DFT results

formula & space group & method & result \\
\hline
MoAc$_2$LiO$_6$ & P2$_1$/c & r2SCAN+U & electron occupation of the 6d subshell per actinium atom 1.0; band center ε_6d − E$_{VBM}$ of occupied Ac states -4.21 eV; electron occupation of the 5f subshell per actinium atom 0.4; band center ε_5f − E$_{VBM}$ of occupied Ac states -3.64 eV; electron occupation of the 4d subshell per molybdenum atom 3.4; band center ε_4d − E$_{VBM}$ of occupied Mo states -5.04 eV \\
MoYO$_4$ & C2/c & r2SCAN+U & electron occupation of the 4d subshell per yttrium atom 1.1; band center ε_4d − E$_{VBM}$ of occupied Y states -4.60 eV; electron occupation of the 4d subshell per molybdenum atom 3.5; band center ε_4d − E$_{VBM}$ of occupied Mo states -4.99 eV; electron occupation of the 2p subshell per oxygen atom 4.9; band center ε_2p − E$_{VBM}$ of occupied O states -3.98 eV \\
GdRb$_5$O$_4$ & Pmmn & r2SCAN+rVV10 & electron occupation of the 2p subshell per oxygen atom 5.2; band center ε_2p − E$_{VBM}$ of occupied O states -0.72 eV \\
Ga$_5$InPd & P4/mmm & r²SCAN & electron occupation of the 4d subshell per palladium atom 9.2; occupied Pd 4d band center relative to the Fermi level -3.95 eV; electron occupation of the 5s subshell per indium atom 1.2; occupied In 5s band center relative to the Fermi level -4.60 eV; electron occupation of the 5p subshell per indium atom 1.6; occupied In 5p band center relative to the Fermi level -4.81 eV \\
IrHfY & Pnma & r²SCAN & electron occupation of the 4d subshell per yttrium atom 2.0; occupied Y 4d band center relative to the Fermi level -2.17 eV; electron occupation of the 5d subshell per hafnium atom 3.0; occupied Hf 5d band center relative to the Fermi level -2.29 eV; electron occupation of the 5d subshell per iridium atom 8.0; occupied Ir 5d band center relative to the Fermi level -3.03 eV \\
C$_8$H$_6$O$_3$W & P2$_1$/c & r2SCAN+rVV10 & electron occupation of the 5d subshell per tungsten atom 4.8; band center ε_5d − E$_{VBM}$ of occupied W states -2.33 eV; electron occupation of the 1s subshell per hydrogen atom 0.7; band center ε_1s − E$_{VBM}$ of occupied H states -5.82 eV; electron occupation of the 2p subshell per carbon atom 2.6; band center ε_2p − E$_{VBM}$ of occupied C states -5.07 eV \\
Sn$_6$Ni$_4$Sr & I-42m & r²SCAN & electron occupation of the 3d subshell per nickel atom 9.0; occupied Ni 3d band center relative to the Fermi level -2.25 eV; electron occupation of the 5s subshell per tin atom 1.5; occupied Sn 5s band center relative to the Fermi level -7.75 eV; electron occupation of the 5p subshell per tin atom 2.8; occupied Sn 5p band center relative to the Fermi level -3.56 eV \\
Na2FeTcF8 & Cmmm & r2SCAN+U & electron occupation of the 3d subshell per iron atom 6.1; band center ε_3d − E$_{VBM}$ of occupied Fe states -2.99 eV; electron occupation of the 4d subshell per technetium atom 4.5; band center ε_4d − E$_{VBM}$ of occupied Tc states -4.35 eV; electron occupation of the 2p subshell per fluorine atom 5.6; band center ε_2p − E$_{VBM}$ of occupied F states -4.89 eV \\
CaRbBr$_3$ & Pnma & r2SCAN+rVV10 & electron occupation of the 4p subshell per rubidium atom 6.0; band center ε_4p − E$_{VBM}$ of occupied Rb states -8.73 eV; electron occupation of the 4p subshell per bromine atom 5.8; band center ε_4p − E$_{VBM}$ of occupied Br states -0.84 eV \\
TlNO$_3$-III & Pnma & r²SCAN & electron occupation of the 6s subshell per thallium atom 1.9; band center ε_6s − E$_{VBM}$ of occupied Tl states -2.63 eV; electron occupation of the 6p subshell per thallium atom 0.5; band center ε_6p − E$_{VBM}$ of occupied Tl states -4.59 eV; electron occupation of the 2p subshell per nitrogen atom 1.8; band center ε_2p − E$_{VBM}$ of occupied N states -7.81 eV \\
Re$_2$Sm$_3$O$_9$ & P-1 & r²SCAN & electron occupation of the 5d subshell per samarium atom 1.1; band center ε_5d − E$_{VBM}$ of occupied Sm states -4.95 eV; electron occupation of the 5d subshell per rhenium atom 4.5; band center ε_5d − E$_{VBM}$ of occupied Re states -5.27 eV; electron occupation of the 2p subshell per oxygen atom 4.9; band center ε_2p − E$_{VBM}$ of occupied O states -4.39 eV \\
MoCrAlO$_6$ & P4$_2$nm & r2SCAN+U & electron occupation of the 3p subshell per aluminum atom 0.6; band center ε_3p − E$_{VBM}$ of occupied Al states -5.19 eV; electron occupation of the 3d subshell per chromium atom 4.0; band center ε_3d − E$_{VBM}$ of occupied Cr states -2.39 eV; electron occupation of the 4d subshell per molybdenum atom 3.2; band center ε_4d − E$_{VBM}$ of occupied Mo states -5.36 eV \\
antiperovskite Ni$_3$MgC & - & r²SCAN & electron occupation of the 3d subshell per nickel atom 8.8; occupied Ni 3d band center relative to the Fermi level -2.17 eV; electron occupation of the 2p subshell per carbon atom 3.6; occupied C 2p band center relative to the Fermi level -5.70 eV \\
C4H5N3S & P21/c & r2SCAN+rVV10 & electron occupation of the 2p subshell per carbon atom 2.6; band center ε_2p − E$_{VBM}$ of occupied C states -5.24 eV; electron occupation of the 1s subshell per hydrogen atom 0.6; band center ε_1s − E$_{VBM}$ of occupied H states -5.50 eV; electron occupation of the 2p subshell per nitrogen atom 3.2; band center ε_2p − E$_{VBM}$ of occupied N states -3.82 eV \\
FeAcN$_2$ & P3$_1$21 & r²SCAN & electron occupation of the 3d subshell per iron atom 6.1; band center ε_3d − E$_{VBM}$ of occupied Fe states -3.31 eV; electron occupation of the 6d subshell per actinium atom 1.4; band center ε_6d − E$_{VBM}$ of occupied Ac states -2.77 eV; electron occupation of the 5f subshell per actinium atom 0.4; band center ε_5f − E$_{VBM}$ of occupied Ac states -2.34 eV \\
C$_{11}$H$_{11}$N$_9$O$_3$ & P-1 & r2SCAN+rVV10 & electron occupation of the 2p subshell per carbon atom 2.4; band center ε_2p − E$_{VBM}$ of occupied C states -5.64 eV; electron occupation of the 1s subshell per hydrogen atom 0.6; band center ε_1s − E$_{VBM}$ of occupied H states -6.34 eV; electron occupation of the 2p subshell per oxygen atom 4.7; band center ε_2p − E$_{VBM}$ of occupied O states -2.89 eV \\